Crystal  Symmetry  Functional  Result
OsPuB4  Cmmm, orthorhombic  DFT (r2SCAN)  Fermi-level density of states g(EF) in the presence of SOC 0.33 per eV per atom
SnCd2Pm  P4/mmm, tetragonal  derived from r2SCAN, and from the RPA on the lowest face (on RPBE's orbitals, with r2SCAN's relaxation)  shear modulus × atomic spacing / surface energy (RPA) 11.6
SnIn7Sr2  P-4m2, tetragonal  DFT (r2SCAN)  formation energy per atom -0.38 eV atom⁻¹
Cr5Y12C15  P-62m, hexagonal  DFT (r2SCAN)  average volume per atom 15.2 A^3/atom